Ta6Mg3O11 (space group P-3m1)
functional: r2SCAN meta-GGA
unit cell volume: 236.2 Å³
number of formula units Z: 1

PdCa2 (space group I4/mmm)
functional: r2SCAN+rVV10
unit cell volume: 167.5 Å³
number of formula units Z: 2

rhombohedral AlLaO3 (space group R-3c)
functional: r2SCAN meta-GGA
unit cell volume (hexagonal axes, Z = 6): 326.3 Å³

Zn2Cd2CaTe5 (space group Imm2)
functional: PET-OMat-S (machine-learned potential)
conventional cell volume (Z = 2): 700.2 Å³

Au6InSn2 (space group C2/m)
functional: rMS-RPBEl
conventional cell volume: 359.1 Å³
number of formula units Z: 2

ScAgEuS3 (space group C2/m)
functional: r2SCAN meta-GGA
volume of the conventional unit cell: 507.1 Å³
number of atoms in the cell: 24

OsReTi2 (space group Fm-3m)
functional: DFT (PBEsol)
unit cell volume (16 atoms): 231.8 Å³

TiSrO3 (space group R-3)
functional: DFT (PBEsol)
unit cell volume (hexagonal axes, 30 atoms): 389.9 Å³

Li4RhH4 (space group I4/m)
functional: DFT-LDA
conventional cell volume: 151.3 Å³
number of formula units Z: 2

Zn2Hg2S3Se (space group Cm)
functional: HSE06 hybrid DFT
volume of the unit cell: 378.2 Å³
number of formula units Z: 2

InClBr2 (space group C2)
functional: PET-OMAD-S+D3(BJ) (machine-learned potential)
unit cell volume: 444.0 Å³
number of atoms in the cell: 16

TeOF2 (space group P1)
functional: HSE06+D3(BJ)
unit cell volume (Z = 1): 63.62 Å³
volume per atom: 15.91 Å³

BiLaBa2O6 (space group P2_1/c)
functional: r2SCAN meta-GGA
cell volume: 341.0 Å³
number of formula units Z: 2

RaPoO3 (space group R3m)
functional: r2SCAN+rVV10
volume of the unit cell (hexagonal axes, Z = 3): 263.6 Å³

Al2Rh3Fe (space group P4/mmm)
functional: SevenNet-l3i5 (machine-learned potential)
unit-cell volume: 79.67 Å³
number of formula units Z: 1

HfVO4 (space group R-3m)
functional: MACE-MPA-0 (machine-learned potential)
cell volume (hexagonal axes, Z = 3): 181.5 Å³

ZrS2 (space group Fd-3m)
functional: GFN1-xTB (tight binding)
unit-cell volume (48 atoms): 1184 Å³
volume per atom: 24.66 Å³

PtCo4Fe (space group P6/mmm)
functional: MACE-MPA-0 (machine-learned potential)
unit-cell volume: 73.44 Å³
number of formula units Z: 1

Hg5CdSe5S (space group Pm)
functional: Stillinger-Weber (force field)
unit cell volume (Z = 1): 330.5 Å³

In3Al3As2Sb4 (space group P3m1)
functional: PET-MAD-S 1.6 (machine-learned potential)
volume of the conventional unit cell: 359.0 Å³
number of atoms in the cell: 12

Na2BaP2 (space group I4/mmm)
functional: PET-MAD-S 1.6 (machine-learned potential)
unit-cell volume (10 atoms): 246.5 Å³

Sb4Se3 (space group R-3m)
functional: HSE06+D3(BJ)
cell volume (hexagonal axes, Z = 3): 555.2 Å³

TaNb3As2Sb2 (space group Pmm2)
functional: DFT (PBEsol)
conventional cell volume: 151.8 Å³
number of atoms in the cell: 8

shirokshinite (Mg2NaKSi4O10F2)
functional: SevenNet-l3i5 (machine-learned potential)
volume of the conventional unit cell: 506.2 Å³
number of formula units Z: 2

NaPF6 (space group P1)
functional: r2SCAN+rVV10
unit cell volume: 709.4 Å³
number of atoms in the cell: 48

Sb4Se3Te3 (space group Pm)
functional: PET-OMat-S+D3(BJ) (machine-learned potential)
unit cell volume (20 atoms): 585.5 Å³

AgIrHf4 (space group P4/mmm)
functional: PET-MAD-S 1.6 (machine-learned potential)
cell volume (6 atoms): 117.8 Å³

PdPr2As2 (space group P6_3/mmc)
functional: r2SCAN meta-GGA
volume of the unit cell: 244.7 Å³
number of formula units Z: 2

Ba2AuAs (space group R-3m)
functional: DFT (PBEsol)
volume of the conventional unit cell (hexagonal axes, 12 atoms): 432.1 Å³

PdNbGe (space group P4/nmm)
functional: AM05
volume of the unit cell (Z = 2): 97.52 Å³
volume per atom: 16.25 Å³

VHfCa2Sb4 (space group P2/m)
functional: MACE-MPA-0 (machine-learned potential)
volume of the conventional unit cell: 217.0 Å³
number of formula units Z: 1
volume per atom: 27.12 Å³

Ca8Pd2Al (space group C2/m)
functional: r2SCAN meta-GGA
unit cell volume (22 atoms): 684.9 Å³
volume per atom: 31.13 Å³